Simulation summary

compound	symmetry	theory	mean Bader basin volume (Sc) [Å³]	mean Bader basin volume (Ni) [Å³]	mean Bader basin volume (Ag) [Å³]
Sc8Ni2Ag	C2/m	r2SCAN	17.4	28.9	34.9